First-principles data

We ran DFT-r2SCAN on the Mo 3d core level of Gd2Mo3O12 [P-421m] (reference: molybdenum, in space group 229) and found that its VBM-referenced binding energy (BE) is 229.53 eV, its core-level shift is 1.63 eV, its core-level shift in the initial-state approximation is -0.51 eV and its final-state screening contribution to the chemical shift is 2.14 eV.